First-principles data

1. Ca2Ir3AlSi4 [P-4m2]: r²SCAN elastic constant (C11) 172 GPa, elastic constant (C12) 113 GPa, elastic constant (C13) 124 GPa, elastic constant (C33) 224 GPa, elastic constant (C44) 59.5 GPa, elastic constant (C66) 36.3 GPa
2. AgCuAl2Se4 [I-42m]: r²SCAN elastic constant (C11) 86.6 GPa, elastic constant (C12) 59.5 GPa, elastic constant (C13) 54.7 GPa, elastic constant (C33) 86.1 GPa, elastic constant (C44) 29.1 GPa, elastic constant (C66) 36.4 GPa